Q: What does isotropic Eliashberg theory in r²SCAN give for CaTaN2 (R-3m, rhombohedral)?
A: The superconducting temperature by isotropic Eliashberg theory in r2SCAN is 16.0 K.

Q: What does r²SCAN shifted to the HSE06 gap give for Cs2Pu3RuO12 (C2/m)?
A: The calculated onset above band gap is 0.24 eV, the onset of direct absorption at 10 per μm is 2.46 eV, the direct absorption at 589 nm is 2.8 per μm and the efficiency of an ideal solar cell 0.5 μm thick by direct absorption is 20.3 %.

Q: What does r2SCAN meta-GGA give for Cs3PrN2 (P-421m, tetragonal) (remark: 4f moments left out)?
A: The magnetic moment is 0.00 μB/atom.

Q: What does r²SCAN+rVV10 give for La3P2Te (P-3m1, trigonal)?
A: The plasma frequency is 3.01 eV, the rms Fermi velocity is 6.27 ×10⁵ m/s, the resistivity times mean free path is 34.3 ×10⁻¹⁶ Ω m², the lowest plasma frequency is 1.66 eV, the highest plasma frequency is 3.50 eV and the resistivity times mean free path along best axis is 25.6 ×10⁻¹⁶ Ω m².

Task: estimate the r2SCAN meta-GGA result for V2Bi5O12 (C2/m) (no spin).
Answer: lattice constant a 12.60 Å, lattice constant b 5.925 Å, lattice constant c 7.467 Å, density 8.337 g/cm³ and mean distance to the nearest neighbour 2.100 Å

Task: estimate the DFT (PBEsol) result for ordered Mg0.25Cd0.5Hg0.25Se (I-42m, tetragonal).
Answer: elastic Debye temperature 178.8 K

Q: What does r²SCAN+rVV10 give for a film of orthorhombic PbZrO3(001) on tetragonal ThOSe(001)?
A: The work of separation is 0.852 J/m², the shortest distance across is 2.66 Å and the interface dipole is -1.23 eV.

Task: estimate the HSE06 hybrid DFT result for a Mn-for-Si substitution (Mn(Si)) in glassy Si40N40O20 (remark: this method missed its lab check in oxides; a learned potential made the glass; only 2 of 6 sites gave a value).
Answer: standard deviation over sites of the vertical level above valence band (charge 0 to +1) 0.04 eV

Task: estimate the r2SCAN meta-GGA result for ScRu3Ga2 (Cmmm).
Answer: permittivity at 633 nm (ε1) 4.0 and permittivity at 633 nm (ε2) 13

Task: estimate the r2SCAN meta-GGA result for Os-189 Moessbauer spectrometry of skutterudite NdOs4Sb12.
Answer: isomer shift against a source of ¹⁸⁹Ir (Os) 0.75 mm/s

Task: estimate the r²SCAN+rVV10 and r²SCAN result for BaAs (P-62m, hexagonal).
Answer: mean electronic permittivity 7.30

Task: estimate the HSE06 hybrid DFT result for aluminum arsenate (I41md, tetragonal).
Answer: calculated smallest direct gap 2.845 eV and hole mass (harmonic mean over directions) 1.320 m_e